Ca$_2$NiIn$_3$ in Pmm2 was studied in r²SCAN, where its unscreened Drude ħω_p equals 4.79 eV, its minimum unscreened plasma energy over polarizations equals 3.88 eV, its position of the lowest plasmon resonance equals 3.08 eV, its spectral width of the transmission window above the plasmon equals 0.00 eV, its plasmonic quality factor −ε$_1$/ε$_2$ at 633 nm equals 0.36 and its α$_s$ (opaque sample) equals 38 %. Within AK13, BaGaSb in P3m1 is found to have a direction-averaged hole mass m$_h$ (harmonic mean) of 0.359 m_0. melt-quenched amorphous SiO$_{0.07}$N$_{1.29}$ was studied in r2SCAN+rVV10 (remark: a learned potential made the glass), where its electronic contribution to the dielectric constant equals 4.10 and its static relative permittivity equals 8.48. Within Boltzmann equation in r2SCAN, Cs$_2$TlCuVTe$_4$ in P2$_1$2$_1$2$_1$ (temperature: 300) is found to have a mean relative spectral width of the phonon modes at room temperature from Boltzmann transport theory at the r²SCAN level of 4.92 % and a relative coherence contribution to the lattice thermal conductivity at room temperature (BTE, r2SCAN) of 35.66 %. Within r²SCAN, Ti$_3$Ru$_4$Si in R$\bar{3}$m is found to have an average Bader volume of Ti of 8.8 Å³, an average Bader volume of Ru of 18.0 Å³ and an average Bader volume of Si of 12.5 Å³. Within r2SCAN+rVV10, C10H16O4S2 in P-1 is found to have a stiffness matrix element C$_{11}$ of 22.4 GPa, a stiffness matrix element C$_{12}$ of 10.7 GPa, a stiffness matrix element C$_{13}$ of 16.3 GPa, a stiffness matrix element C$_{22}$ of 19.8 GPa, a stiffness matrix element C$_{23}$ of 10.5 GPa and a stiffness matrix element C$_{33}$ of 36.4 GPa. Within r²SCAN, Hf3RhIr2 in P4/mmm is found to have a spectral reflectance R(λ) at 450 nm of 35 %, a spectral reflectance R(λ) at 550 nm of 45 %, a spectral reflectance R(λ) at 633 nm of 62 % and a spectral reflectance R(λ) at 650 nm of 63 %. Within r2SCAN with HSE06 band edges, the point defect Vac$_\text{Hg}$ in HgZnS$_2$ in P$\bar{4}$m2 (in the growth that favours it most) (remark: further charges may be stable) is found to have an E$_{form}$ (E$_F$ at midgap) of 1.49 eV. NbV$_2$ in P6$_3$/mmc was studied in r²SCAN, where its absorption cross section per unit volume of a small sphere in water from 400 to 700 nm equals 9.6 μm²/μm³ and its absorption cross section per unit volume of a small sphere in water from 700 to 1350 nm equals 2.9 μm²/μm³. Sr$_4$Rh$_2$TiO$_9$ in P321 was studied in r²SCAN, where its effective hole mass parallel to the ab plane equals 33 m_0 and its c-axis hole mass m$_h$,c equals 1.5 m_0. P-type conduction in CaMg$_2$WN$_4$ in Pmn2$_1$ was studied in r2SCAN + spin-orbit coupling, where its Seebeck coefficient (1e+18 cm⁻³ doping, 600 K) equals 840 uV/K, its Seebeck coefficient (1e+19 cm⁻³ doping, 600 K) equals 642 uV/K, its Seebeck coefficient (1e+20 cm⁻³ doping, 600 K) equals 444 uV/K and its Seebeck coefficient (1e+21 cm⁻³ doping, 600 K) equals 248 uV/K. Within r2SCAN+rVV10 and r2SCAN, Bi$_2$In$_4$S$_9$ in P2$_1$/m is found to have a position of the strongest Raman peak of 264 1/cm, a percent area of the most intense Raman band of 18, a scattering efficiency of the strongest Raman line of 2400 ×10⁻⁹ per cm per sr, a summed Raman efficiency ΣS_i (all peaks) of 14000 ×10⁻⁹ per cm per sr and an average electronic dielectric constant of 8.12. C$_{15}$H$_{14}$F$_2$N$_2$Si in P$\bar{1}$ was studied in r2SCAN+rVV10, where its electron density-of-states effective mass equals 8.2 m_0, its effective DOS N$_c$ (T = 300 K) equals 5.9e+20 cm⁻³, its energy offset of the second conduction band from the first equals 0.12 eV, its valence-band hole effective mass equals 15 m_0, its density of states effective mass of holes equals 12 m_0 and its N$_v$ at room temperature equals 1e+21 cm⁻³. Mg2Mn2C3 in C2/m was studied in r²SCAN, where its elastic shear modulus equals 68 GPa and its Young's modulus of elasticity equals 173 GPa. Within r2SCAN+rVV10, C$_{15}$H$_{15}$F$_2$NO$_3$ in P$\bar{1}$ is found to have a number of electrons in occupied 2p states per N atom of 3.2, a VBM-referenced center of mass of the occupied N 2p partial DOS of -5.61 eV, a number of electrons in occupied 2p states per F atom of 5.2 and a VBM-referenced center of mass of the occupied F 2p partial DOS of -6.26 eV. Within LDA, CdO in R3m (remark: doubtful: it includes the strain energy of another functional's geometry) is found to have an enthalpy of formation of -1.20 eV atom⁻¹. Experimentally, CdO (monteponite, Fm-3m) has a formation enthalpy of -61.7 kcal/mol (298 K).